First-principles data

With DFT-HSE06, we obtain for Cs2PdAs2 [Cmcm] a formation enthalpy of -0.62 eV per atom.

With DFT-r2SCAN, we obtain for As4BaGa2La2 [P21/c] a formation enthalpy of -1.19 eV per atom.

Calculations on CaO6SbW [C2/c] with DFT-HSE06 yield a calculated direct band gap of 1.64 eV.

With r2SCAN+rVV10 with HSE06 band edges, we obtain for a BaO (100)/SiC (100) (F-43m) stack a barrier height for electrons going from the substrate to the film of 2.06 eV.